DFT results

HSEsol+SOC predicts that Zr3RhZn3Ge2 (space group P-62m) has a computed band gap of 0.0 eV.

r2SCAN gives Sr4ZnTi3O12 (space group Im-3m, cubic) an EFG asymmetry parameter η at the Ti site of 0.00, an abs(CQ) for Ti of 9.31 MHz and a highest Ti NQR frequency of 1.99 MHz.

r2SCAN with HSE06 band edges gives Va_F in AcSF (space group P4/nmm, tetragonal) a full width at half maximum of the emission band at 300 K for hole capture at charge 0 of 0.45 eV.

r2SCAN shifted to the HSE06 gap gives Co2CrS4 (space group Imma, orthorhombic) a RI (long-wavelength limit) of 3.33, an ε∞ of 11.1, an optical constant n at 589 nm of 4.88, an optical birefringence (λ → ∞) of 0.193, a refractive-index anisotropy at 589 nm of 1.101 and a photon energy hν at the 1 per micron onset of direct absorption of 1.96 eV.

PBEsol gives Cs2MgI4 (space group I4/mmm, tetragonal) a minimum optical phonon frequency ω_min at the Γ point (imaginary modes negative) of 33.12 1/cm, a mean high-frequency relative permittivity of 3.521, a long-wavelength refractive index n∞ averaged over polarisation directions of 1.877 and a signed birefringence (nε − nω) of -0.037.

rVV10 gives Pb2VMo2Se10 (space group P-3m1) (on the lattice of Sn2VMo2Se10) a DOS within ~0.4 eV of EF of 0.813 states/eV per atom, a spin polarization ratio near the Fermi energy of 17.89 % and a highest spin magnetic moment among all atomic sites of 1.358 μ_B.

r2SCAN predicts that amorphous As24Se68Te8 (remark: a learned potential made the glass) has a zero-frequency dielectric constant of 11.587.

r2SCAN+U gives NaNiAsO4 (space group R-3) a 2p-projected electron count per O site in the occupied bands of 5.1 and an occupied O 2p band center relative to the valence band maximum of -2.64 eV.

r2SCAN+rVV10 shifted to the HSE06 gap gives magnesium selenide (space group R3m, rhombohedral) a RI (long-wavelength limit) of 2.09, an ε∞ of 4.36, an optical constant n at 589 nm of 2.17, an optical birefringence (λ → ∞) of 0.011, a refractive-index anisotropy at 589 nm of 0.014 and a reciprocal dispersive power of 19. Experiment gives MgSe (phase not stated) a refractive index of 2.44 (at 589 nm). Experiment gives MgSe (rock salt, Fm-3m) an electronic permittivity of 5.9.

r2SCAN predicts that KNpB12 (space group Fm-3m, cubic) has a DOS at EF with SOC of 0.04 per eV per atom.

r2SCAN+rVV10 shifted to the HSE06 gap gives SrCaMgBr6 (space group P-31c) a photon energy hν at the 1 per micron onset of direct absorption of 5.70 eV, a computed absorption onset relative to the band gap of 0.15 eV, a photon energy hν at the 10 per micron onset of direct absorption of 6.20 eV, an optical absorption coefficient for vertical transitions at a wavelength of 589 nm of 0.00 per μm and a maximum theoretical PV efficiency for a 0.5-micrometer-thick absorber (direct absorption only) of 0.0 %.

r2SCAN gives Ho5Si3B (space group P63/mcm) a 5d-projected electron count per Ho site in the occupied bands of 2.1, a band center ε_5d − EF of occupied Ho states of -2.18 eV, a 3p-projected electron count per Si site in the occupied bands of 3.1, a band center ε_3p − EF of occupied Si states of -1.94 eV, a 2p-projected electron count per B site in the occupied bands of 2.3 and a band center ε_2p − EF of occupied B states of -1.34 eV.

PBEsol predicts that Cu2NiPbO4 (space group P2/m, monoclinic) (remark: not the ground state) has a minimum optical phonon frequency ω_min at the Γ point (imaginary modes negative) of 41.96 1/cm.

r2SCAN predicts that the (010) Nb4V2Si5 surface (space group Ibam, orthorhombic) has a specific surface energy of 2.1 J/m^2.

r2SCAN with HSE06 band edges gives La2Sn5 on In2AsP(001) (remark: this method failed its lab check) an n-type SBH of -0.51 eV and a p-type SBH of 1.26 eV.

r2SCAN with spin–orbit coupling predicts that conduction electrons in RbScS2 (space group R-3m, rhombohedral) has a peak relaxation-time-normalized power factor at 300 K of 14 ×10¹⁰ W/(m K² s), a peak relaxation-time-normalized power factor at 600 K of 38 ×10¹⁰ W/(m K² s) and a peak relaxation-time-normalized power factor at 900 K of 64 ×10¹⁰ W/(m K² s).

r2SCAN gives the (105) surface of Fe5Al4Si (space group P4/mmm) a WF of 4.7 eV.

r2SCAN predicts that digallium pentatelluride (space group I4/m, tetragonal) (uniaxial [001] strain of -2.4%) has a volume per atom of 32 Å³/atom.

r2SCAN+D3(BJ)-ATM predicts that Zr4Ta4Si3Ge (space group Amm2, orthorhombic) has a volume per atom of 18 Å³/atom.

r2SCAN gives La2Mg3Co2Al (space group Cm) a Vzz(Al) of 1.07 ×10²¹ V/m², an EFG asymmetry parameter η at the Al site of 0.79, an abs(CQ) for Al of 3.80 MHz and a highest Al NQR frequency of 1.04 MHz.

HSE06 gives K2AgAuH6 (space group I4/mmm, tetragonal) a computed minimum direct band gap of 2.31 eV, a computed energy gap including spin-orbit interaction of 2.30 eV and a computed smallest same-k valence-to-conduction gap with SOC of 2.35 eV.

r2SCAN+D3(BJ) gives O1-NiO2 (space group P-3m1) (+3.6% shear strain between [1-100] and [0001]) a computed band gap of 1.3 eV.

r2SCAN+rVV10 gives orthorhombic Cu3AsS4(110) covered by cubic SrSe(100) an interfacial work of separation of 0.372 J/m^2, a shortest film–substrate distance of 2.47 Å and an interface dipole potential of -0.908 eV.

r2SCAN gives DyCoSi2 (space group Cmcm, orthorhombic) a reflectivity (450 nm) of 40 %, a reflectivity (550 nm) of 40 %, a reflectivity (633 nm) of 43 % and a reflectivity (650 nm) of 45 %.

r2SCAN with HSE06 band edges predicts that H_i in Tm6UO12 (space group R-3, rhombohedral) (under the most favorable growth conditions for the defect) (remark: further charges may be stable) has a formation energy with the Fermi level at midgap of 0.08 eV.

r2SCAN with spin–orbit coupling gives holes in SbSiTe3 (space group R-3) (remark: The undoped crystal's own electrons and holes change the coefficient by 10 μV/K or more up to 10¹⁸ per cm³ at 600 K and up to 10¹⁹ at 900 K, and the second set's often at heavier doping and lower temperature too. Those values hang on the gap, and on giving electrons and holes the same relaxation time. r2SCAN usually makes a gap too narrow. HSE06 gives these bands a gap of 0.66 eV) a Seebeck coefficient S at T = 600 K and doping concentration 1e+18 cm⁻³ of 512 μV/K, a Seebeck coefficient S at T = 600 K and doping concentration 1e+19 cm⁻³ of 375 μV/K, a Seebeck coefficient S at T = 600 K and doping concentration 1e+20 cm⁻³ of 192 μV/K and a Seebeck coefficient S at T = 600 K and doping concentration 1e+21 cm⁻³ of 62 μV/K.

r2SCAN+rVV10 gives the (111) Cu2CdSnTe2S2 surface (space group Fmm2, orthorhombic) (outermost layer half a layer of S, subsurface Cu and, on the other side, outermost layer half a layer of S, subsurface Cd) an averaged surface energy E_surf of 0.57 J/m^2 and a directionally averaged mean tensile surface stress f of 0.5 N/m.

r2SCAN gives Ir2ZrIn (space group Pmmm, orthorhombic) a free-carrier plasma frequency of 5.06 eV, a root mean square (RMS) electron velocity on the Fermi surface of 8.34 ×10⁵ m/s, a bulk resistivity × electron mean free path of 16.3 ×10⁻¹⁶ Ω m², a minimum plasma frequency of 2.30 eV, a largest principal value of ωp of 7.06 eV and a resistivity–mean free path product along the best axis of 8.38 ×10⁻¹⁶ Ω m².

r2SCAN+rVV10 predicts that K2CeThTe4 (space group P2/m, monoclinic) has a heat of formation of -1.5 eV per atom.

DD-RSH-CAM predicts that Va_O in benzenesulfonamide (space group Pc, monoclinic) (crystallographic site 2a located at 0.67, 0.15, 0.26) has a transition level ε(+/0) measured from the VBM of 0.55 eV and a transition level ε(+/0) measured down from the CBM of 6.04 eV.

r2SCAN predicts that Mn2PtGa (space group P4/mmm, tetragonal) has a modulus of the Mn atomic spin moment with SO coupling of 3.83 μ_B.

r2SCAN+rVV10 gives Ir(111) on a β-YF3-structured YF3(111) substrate an interlayer distance at the interface of 2.09 Å.